Simulation summary

MnAgBr2 (space group R3m, #160) was studied in DFT-PBEsol, where its unit-cell volume (hexagonal axes) equals 293.3 Å³ and its number of formula units Z equals 3.
Within AM05, CoAg3 (space group R-3m) is found to have a volume of the conventional unit cell (hexagonal axes, Z = 3) of 181.9 Å³.
B2 ScAg was studied in AM05, where its conventional cell volume (Z = 1) equals 38.72 Å³ and its volume per atom equals 19.36 Å³.
CuRh (space group P-3m1, #164) was studied in PET-MAD-S 1.6 (machine-learned potential), where its volume of the conventional unit cell equals 51.66 Å³ and its number of atoms in the cell equals 4.
molybdenum trioxide (space group Cc, #9) was studied in DFT-r2SCAN, where its unit cell volume (Z = 8) equals 547.2 Å³.
zirconium (space group Fm-3m, #225) was studied in LAK, where its volume of the conventional unit cell equals 99.48 Å³ and its number of atoms in the cell equals 4.
Within DFT (LDA), TiSn3S8 (space group Pm) is found to have a cell volume (12 atoms) of 247.3 Å³.
HoPt2 (space group Fd-3m, #227) was studied in OFR2, where its unit-cell volume (24 atoms) equals 435.1 Å³.